{"compound": "orthorhombic La5PtIn2", "space_group": "Pbam", "method": "r2SCAN", "avg. Bader vol. (La) [Å3]": 27.8, "avg. Bader vol. (Pt) [Å3]": 37.6, "avg. Bader vol. (In) [Å3]": 42.0}
{"compound": "VSi", "space_group": "P213", "method": "HSE06", "formation energy [eV/atom]": -0.5}
{"compound": "tetragonal AgGaGeSe4(110) slab", "space_group": "I-4", "system": "top layer half a layer of Se, then Ge, from the bulk band edges", "method": "r2SCAN+rVV10", "surface electron affinity (EA) [eV]": 4.3}
{"compound": "Sn3S2Se2Te2", "space_group": "P3m1", "method": "HSE06", "remark": "doubtful: it includes the strain energy of another functional's geometry", "formation energy [eV/atom]": -0.2}